First-principles data

| Formula | Space group | Method | Result |
|---|---|---|---|
| TiBi2CaO6 | R3, rhombohedral | r2SCAN shifted to the HSE06 gap | index of refraction at 589 nm for light polarized perpendicular to the c-axis 2.47; nc(589 nm) 2.34 |
| LaNiRuSi2 | I-4m2 | r²SCAN | shortest Ni–Si distance 2.36 Å; shortest Ru–Si distance 2.36 Å; shortest La–Si distance 3.18 Å |